Task: estimate the r2SCAN meta-GGA result for Ti2Zn2Al (Cmmm).
Answer: magnetisation μ_0M 0.26 T and spin polarization at the Fermi level -2 %

Q: What does r²SCAN+rVV10 give for K3Ce3PuS8 (R-3m)?
A: The magnetisation μ_0M is 0.19 T and the spin polarization at the Fermi level is 100 %.

Q: What does r2SCAN meta-GGA give for CrIr3 (Pm-3m)?
A: The magnetisation μ_0M is 0.28 T and the spin polarization at the Fermi level is 46 %.

Task: estimate the r²SCAN+U result for BaWF7 (P2_1/m).
Answer: magnetisation μ_0M 0.090 T

Task: estimate the r2SCAN meta-GGA result for ScMnPt6 (P4/mmm).
Answer: magnetisation μ_0M 0.44 T and spin polarization at the Fermi level 15 %

Q: What does r²SCAN+U+rVV10 give for CrSn2F6 (C2/c)?
A: The magnetisation μ_0M is 0.35 T.

Q: What does r²SCAN+rVV10 give for KNpTeSe (R3m)?
A: The magnetisation μ_0M is 0.35 T.

Q: What does r2SCAN meta-GGA give for Ti2VMo6 (C2/m)?
A: The magnetisation μ_0M is 0.056 T and the spin polarization at the Fermi level is -10 %.

Q: What does r²SCAN+rVV10 give for 1T-Gd2CBr2?
A: The magnetisation μ_0M is 1.34 T.

Task: estimate the r2SCAN meta-GGA result for K2NiF4-type Sr2CoO4.
Answer: magnetisation μ_0M 0.26 T

Task: estimate the r2SCAN meta-GGA result for MoNi14Ga (P4/mmm).
Answer: magnetisation μ_0M 0.42 T and spin polarization at the Fermi level -70 %

Task: estimate the r2SCAN meta-GGA result for La3Co2Sn7 (Cmmm).
Answer: magnetisation μ_0M 0.055 T and spin polarization at the Fermi level -26 %